Simulation summary

Crystal & Space group & Case & Theory & Result \\
\hline
Ag$_2$Sc$_2$GeO$_6$ & C2/m, #12 & for T = 600 K & r²SCAN & lattice thermal conductivity 5.3 W/(m K); isotopically pure lattice thermal conductivity 5.3 W/(m K); lattice thermal conductivity in 100 nm grains 4.0 W/(m K); lattice thermal diffusivity 1.9 mm²/s; isochoric heat capacity 2.76 MJ/(m³ K); heat capacity weighted anharmonic linewidth percent of frequency 7.0 \\
Y$_2$NiRhO$_6$ & P2$_1$/c, #14 & for T = 600 K & r2SCAN+U & lattice thermal conductivity (a) 2.7 W/(m K); lattice thermal conductivity (b) 3.0 W/(m K); lattice thermal conductivity (c) 2.7 W/(m K) \\
In$_2$TeSe$_2$ & C2/m, #12 & for T = 300 K & r2SCAN+rVV10 & lattice thermal conductivity (a) 0.34 W/(m K); lattice thermal conductivity (b) 2.6 W/(m K); lattice thermal conductivity (c) 0.85 W/(m K) \\
BaSrMgSi$_2$O$_7$ & P2$_1$, #4 & for T = 600 K & r²SCAN & lattice thermal conductivity (a) 1.1 W/(m K); lattice thermal conductivity (b) 2.0 W/(m K); lattice thermal conductivity (c) 2.0 W/(m K) \\